With r2SCAN, we obtain for Ta5W5Mo2 [P4/mmm] a phonon-limited resistivity at 300 K along the best direction in r2SCAN of 4.27 μΩ cm, a ratio of the highest to the lowest resistivity by direction in r2SCAN of 1.61, a phonon-limited resistivity at 77 K by Ziman's formula of 0.67 μΩ cm, a rise of the phonon-limited resistivity with temperature at 300 K in r2SCAN of 0.368 % per K, a Drude lifetime of the electrons at 300 K in r2SCAN of 21.8 fs and a plasma energy in r2SCAN of 6.79 eV. With r2SCAN, we obtain for Mg2PbN [R-3m] a phonon-limited resistivity at 300 K along the best direction in r2SCAN of 19.30 μΩ cm, a ratio of the highest to the lowest resistivity by direction in r2SCAN of 7.43, a phonon-limited resistivity at 77 K by Ziman's formula in r2SCAN of 6.12 μΩ cm, a rise of the phonon-limited resistivity with temperature at 300 K in r2SCAN of 0.345 % per K, a Drude lifetime of the electrons at 300 K in r2SCAN of 5.1 fs and a plasma energy in r2SCAN of 5.97 eV. Calculations on TiAl2 [Cmmm, no. 65] with r2SCAN yield a phonon-limited resistivity at 300 K along the best direction in r2SCAN of 12.19 μΩ cm. Calculations on Ca2InN [Cmcm, no. 63] with r2SCAN yield a phonon-limited resistivity at 300 K along the best direction in r2SCAN of 66.83 μΩ cm, a ratio of the highest to the lowest resistivity by direction in r2SCAN of 45.72, a phonon-limited resistivity at 77 K by Ziman's formula in r2SCAN of 23.45 μΩ cm, a rise of the phonon-limited resistivity with temperature at 300 K in r2SCAN of 0.344 % per K, a Drude lifetime of the electrons at 300 K in r2SCAN of 5.9 fs and a plasma energy in r2SCAN of 2.84 eV.